First-principles data

LAK gives YScO3 (space group P3m1) a unit cell volume (Z = 1) of 63.48 Å³ and a volume per atom of 12.70 Å³. PET-MAD-S 1.6 (machine-learned potential) predicts that gallium monophosphide (space group R-3m) has a volume of the unit cell (hexagonal axes, Z = 6) of 243.3 Å³ and a volume per atom of 20.28 Å³.